At the vdW-DF-cx level, Mn2P2As3BrCl2 in Cm (remark: another spin order may be lower) shows a magnetic moment per formula unit of 8.71 μB.
According to DFT (LDA), TiSTe in P-6m2 has a magnetic moment per formula unit of 0.03 μB.
According to DFT-PBE, MnTiSb2 in P-3m1 has a magnetic moment per formula unit of 3.71 μB.
According to r²SCAN+D3, calcite-type vanadium borate in No. 167 has a magnetic moment per formula unit of 2.0 μB.
According to r²SCANh, triclinic AlBi23Ge2O40 in No. 1 has a magnetic moment per formula unit of 0.00 μB.
At the r²SCAN+D4 level, monoclinic TaTe6Zr2 in No. 12 shows a magnetic moment per formula unit of 0.00 μB.
According to DFT (r2SCAN), hexagonal BeP2Sc6 in No. 189 has a magnetic moment per formula unit of 6.15 μB.
According to r²SCAN+rVV10, monoclinic CdCl4O2V2 in No. 14 has a magnetic moment per formula unit of 0.00 μB.
According to r²SCAN+rVV10, brownmillerite barium indate has a magnetic moment per formula unit of 0.00 μB.
According to DFT-PBEsol, cubic Ba2NiO6Te in No. 225 (remark: not the ground state) has a magnetic moment per formula unit of 2.0 μB.
At the DFT-PBEsol level, trigonal CoCrF6Rb in No. 149 (remark: another spin order may be lower) shows a magnetic moment per formula unit of 6.00 μB.
At the DFT-PBE level, tetragonal AsFeSY in No. 129 (remark: another spin order may be lower) shows a magnetic moment per formula unit of 1.86 μB.
According to DFT-PBEsol, cubic MnSc4Se8Zn in No. 216 (remark: another spin order may be lower) has a magnetic moment per formula unit of 5.00 μB.
At the r²SCAN+rVV10 level, monoclinic BaY2F8 (BYF) in No. 12 shows a magnetic moment per formula unit of 0.00 μB.
According to r²SCAN+U, triclinic BaCuF8Zn2 in No. 2 has a magnetic moment per formula unit of 1.00 μB.
According to r²SCAN+rVV10, NiTa2O6 in P42/mnm has a magnetic moment per formula unit of 0.00 μB.
According to revPBE+D3, Cu3Au-type Pt3Sc has a magnetic moment per formula unit of 0.00 μB.
At the DFT (r2SCAN) level, MnRh5Ir2 in I4/mmm shows a magnetic moment per formula unit of 3.09 μB.
According to DFT (r2SCAN), Zn2PdO3 in P42/mmc has a magnetic moment per formula unit of 0.00 μB.
At the DFT (r2SCAN) level, orthorhombic Mg3O7Ti2 in No. 36 shows a magnetic moment per formula unit of 0.00 μB.
At the DFT (r2SCAN) level, Ba3SrSi8 in P-4m2 shows a magnetic moment per formula unit of 0.00 μB.
At the TPSS level, tetragonal NbO4Ti in No. 119 shows a magnetic moment per formula unit of 0.63 μB.
According to DFT-PBE, NaCrN2 in I-42d has a magnetic moment per formula unit of 0.97 μB.
According to DFT (r2SCAN), orthorhombic AuNaPb2 in No. 63 has a magnetic moment per formula unit of 0.00 μB.
At the v2-sregTM level, monoclinic Gd3RbS6Tl2 in No. 12 (remark: another spin order may be lower) shows a magnetic moment per formula unit of 21.0 μB.
At the DFT (r2SCAN) level, CoPd2Ni5 in C2/m (remark: another spin order may be lower) shows a magnetic moment per formula unit of 6.23 μB.
According to r²SCAN+rVV10, trigonal AgBr6KPu in No. 163 has a magnetic moment per formula unit of 0.00 μB.
According to DFT-PBEsol, Ta3Co8Sn in R3m (remark: another spin order may be lower) has a magnetic moment per formula unit of 2.49 μB.
According to DFT-PBEsol, trigonal BaO6RhTe in No. 149 (remark: other calculations of this phase find no net moment) has a magnetic moment per formula unit of 1.00 μB.
At the r²SCAN+rVV10 level, tetragonal Ag2Pd in No. 123 shows a magnetic moment per formula unit of 0.00 μB.
According to DFT-PBE, scheelite-type lead(II) molybdate has a magnetic moment per formula unit of 0.00 μB.
According to DFT-PBE, TbPtSi in Pnma (remark: 4f moments left out) has a magnetic moment per formula unit of 0.00 μB.